Y6CrGe2S14 (P1, No. 1) / r²SCAN / Néel temperature 5.1 K / magnetic ordering temperature in the mean-field approximation 18 K / Curie–Weiss temperature -17 K / energy span of the magnon dispersion 2.5 meV / maximum magnon velocity v_max 2.1 km s⁻¹
Pd3ZnO6 (Cmmm) / PBEsol+DMFT / theoretical energy gap 0.6 eV
SrPtCuAl5 (Imm2, No. 44) / r²SCAN / stiffness matrix element C11 160 GPa / stiffness matrix element C12 60.6 GPa / stiffness matrix element C13 36.8 GPa / stiffness matrix element C22 175 GPa / stiffness matrix element C23 52.6 GPa / stiffness matrix element C33 157 GPa
LiFe4N4 (P2_1/m, No. 11) / r2SCAN+DMFT at 600 K with a fixed double counting / minimum of the magnetic-ion character at the VBM and at the CBM (DMFT, 0 if gapless or if the gap is set by a wide band) 0.00 %
CaAgCl4 (I4_1md, No. 109) / r2SCAN+rVV10 / theoretical energy gap 0.4 eV
Ti6O11(OH)2 (C2/m, No. 12) / r²SCAN / average LO phonon energy 91 meV
CdPu2O8 (C2/m, No. 12) / r²SCAN / b-axis electron effective mass 1.3 m_e
tetradymite-type Sb2Te2Se, conduction electrons / HSE06+SOC / maximum power factor divided by relaxation time at 300 K with a Seebeck coefficient magnitude of at least 100 μV/K 1.2 ×10¹⁰ W/(m K² s)
YVO4 (I4_1/amd, No. 141) / a search for hops corrected in HSE06 (with a learned potential, which alone relaxed some or all structures) / HSE06 migration barrier of interstitial Cu along the lowest-energy path 0.054 eV
non-crystalline Hf0.58Al0.17Sc0.15Mg0.1O1.74 / r2SCAN with HSE06's shift (remark: a learned potential made the glass) / theoretical Tauc optical gap 5.653 eV / n at 633 nm 2.000
C19H13BrO (P-1) / r2SCAN+rVV10 / first-neighbor distance r(C–H) 1.08 Å / first-neighbor distance r(C–O) 1.23 Å / shortest C–C bond length 1.34 Å / first-neighbor distance r(C–Br) 1.90 Å
P4/nmm HfSiS(001) on top of F-43m InP(110) / r2SCAN+rVV10 (remark: this method failed a lab check: work of separation) / interface separation energy 0.30 J/m2
Cs2CaZnAs2 (Ibam, No. 72) / r2SCAN+rVV10 / m*_h,a 0.64 m_e / m*_h,∥c 2.3 m_e / hole effective mass along the b axis 20 m_e
Rb2NaHoF6 (I4/m, No. 87), Ba_Rb defect, in the growth that favours it most / r2SCAN with HSE06 band edges (remark: further charges may be stable) / defect formation energy of the +1 charge state for E_F at the valence band edge -6.81 eV / defect formation energy of the 0 charge state for E_F at the valence band edge 1.08 eV
SrDy2CuO5 (Pnma, No. 62) / r²SCAN (remark: 4f levels left out) / energy above the hull (EAH) 29 meV atom⁻¹ / crystallographic density D_x 7.77 g/cc / net magnetisation without the 4f contribution 0.00 μB per formula unit
fibrous red P (0 0 1) surface, outermost layer P, subsurface 3 P / r2SCAN+rVV10 / isotropic part of the surface stress tensor (positive for tension) 0.2 N/m